Calculations on a neutral missing Si atom (v(Si)) in Ag₂ZnSiO₄ in No. 7 (Si-rich growth conditions) with DFT (r2SCAN) yield a change of net moment of 0.0 μB.

With r2SCAN+U, we obtain for a neutral missing vanadium atom (Va(V)) in CrVMoO₇ in No. 2 (V-rich growth conditions) a change of net moment of 1 μB.

With DFT (r2SCAN), we obtain for a neutral Hf vacancy in NaHf2(AsO4)3 in R-3c (Hf-rich) a change of net moment of 0.0 μB.

With DFT (r2SCAN), we obtain for a neutral C vacancy in Al4CO4 in Cmc21 (C-rich) a change of net moment of 0.0 μB.

Calculations on a neutral missing Pd atom (v(Pd)) in BaPd₂S₄ in No. 11 (lattice site 2e, (x, y, z) = (0.52, 0.25, 0.01), at the Pd-rich chemical potential) with DFT (r2SCAN) yield a change of net moment of 0.0 μB.

With r2SCAN+U, we obtain for a neutral missing vanadium atom (Va(V)) in V₂SiO₄ in No. 62 (lattice site 4a (0 0 0), μ_V at the V-rich limit) a change of net moment of 2.8 μB.

Calculations on a neutral missing Ti atom (v(Ti)) in orthorhombic calcium titanium oxide in No. 62 (Ti-rich growth conditions) with DFT (r2SCAN) yield a change of net moment of 0.0 μB.

With r2SCAN+U+rVV10, we obtain for a neutral missing Ti atom (v(Ti)) in TiOCl (titanium(III) oxychloride) in No. 59 (Ti-rich growth conditions) a change of net moment of 2 μB.

Calculations on a neutral missing F atom (Va(F)) in YVF₇ in No. 14 (lattice site 4e, (x, y, z) = (0.04, 0.74, 0.95), at the F-rich chemical potential) with r2SCAN+U yield a change of net moment of 1 μB.

Calculations on a neutral Pd vacancy in PdGeS3 in C2/m (Pd-rich) with r2SCAN+rVV10 yield a change of net moment of 0.0 μB.

Calculations on a neutral missing Sn atom (v(Sn)) in 4H-tin(IV) sulfide in No. 186 (Sn-rich growth conditions) with r2SCAN+rVV10 yield a change of net moment of 0.0 μB.

Calculations on a neutral missing Mg atom (v(Mg)) in Ag₂MgSnS₄ in No. 82 (Mg-rich growth conditions) with DFT (r2SCAN) yield a change of net moment of 0.0 μB.

Calculations on a neutral missing Ba atom (v(Ba)) in BaSr₂GaO₄F in No. 140 (Ba-rich growth conditions) with DFT (r2SCAN) yield a change of net moment of 0.0 μB.

With r2SCAN+rVV10, we obtain for a neutral missing Si atom (v(Si)) in Ba₄SiP₄ in No. 218 (Wyckoff 6c, x = 0.25, y = 0.5, z = 0, silicon-rich) a change of net moment of 0.0 μB.

Calculations on a neutral missing O atom (v(O)) in BaBi₂Mo₄O₁₆ in No. 15 (8f site at (0.12, 0.42, 0.33), O-rich conditions) with DFT (r2SCAN) yield a change of net moment of 0.0 μB.